DFT results

r2SCAN run on K2AuPO4 [P21/m], T = 300 K finished: third- to second-order force ratio F_3/F_2 in percent at classical thermal displacements = 16
r2SCAN+U run on MgCoSiO4 [Pnma], T = 300 K finished: third- to second-order force ratio F_3/F_2 in percent at classical thermal displacements = 14, % of heat-carrying phonon scattering from 4ph processes = 6, off-diagonal contribution to lattice thermal conductivity in percent = 7
r2SCAN+rVV10 run on HfP2S6 [R3], at 600 K finished: third- to second-order force ratio F_3/F_2 in percent at classical thermal displacements = 22, % of heat-carrying phonon scattering from 4ph processes = 11, off-diagonal contribution to lattice thermal conductivity in percent = 4
r2SCAN+rVV10 run on SrAg2SnSe2S2 [C2], T = 300 K finished: third- to second-order force ratio F_3/F_2 in percent at classical thermal displacements = 22, % of heat-carrying phonon scattering from 4ph processes = 20, off-diagonal contribution to lattice thermal conductivity in percent = 32
r2SCAN+rVV10 run on BaYAgTe3 (barium yttrium silver telluride) [Cmcm], T = 300 K finished: third- to second-order force ratio F_3/F_2 in percent at classical thermal displacements = 22, % of heat-carrying phonon scattering from 4ph processes = 12, off-diagonal contribution to lattice thermal conductivity in percent = 8
r2SCAN run on CuSiAsS [R3m], T = 600 K finished: third- to second-order force ratio F_3/F_2 in percent at classical thermal displacements = 24, % of heat-carrying phonon scattering from 4ph processes = 24, off-diagonal contribution to lattice thermal conductivity in percent = 2
r2SCAN+U run on NiRhAsO6 [P-31c], at 300 K finished: third- to second-order force ratio F_3/F_2 in percent at classical thermal displacements = 12, % of heat-carrying phonon scattering from 4ph processes = 4, off-diagonal contribution to lattice thermal conductivity in percent = 2
r2SCAN run on CaRh2O4 (calcium rhodium oxide) [Fd-3m], T = 300 K finished: third- to second-order force ratio F_3/F_2 in percent at classical thermal displacements = 15, % of heat-carrying phonon scattering from 4ph processes = 4, off-diagonal contribution to lattice thermal conductivity in percent = 5
r2SCAN run on Na2CoSe2 (sodium cobalt selenide) [Ibam], T = 300 K finished: third- to second-order force ratio F_3/F_2 in percent at classical thermal displacements = 27, % of heat-carrying phonon scattering from 4ph processes = 17, off-diagonal contribution to lattice thermal conductivity in percent = 10
r2SCAN+rVV10 run on Sr2MgSbAs [Cmc21], at 300 K finished: third- to second-order force ratio F_3/F_2 in percent at classical thermal displacements = 18, % of heat-carrying phonon scattering from 4ph processes = 5, off-diagonal contribution to lattice thermal conductivity in percent = 3
r2SCAN run on Ba2ScO3F [I4mm], at 300 K finished: third- to second-order force ratio F_3/F_2 in percent at classical thermal displacements = 14, % of heat-carrying phonon scattering from 4ph processes = 12, off-diagonal contribution to lattice thermal conductivity in percent = 7
r2SCAN run on LaGeS3 [P21/c], T = 600 K finished: third- to second-order force ratio F_3/F_2 in percent at classical thermal displacements = 25, % of heat-carrying phonon scattering from 4ph processes = 10, off-diagonal contribution to lattice thermal conductivity in percent = 27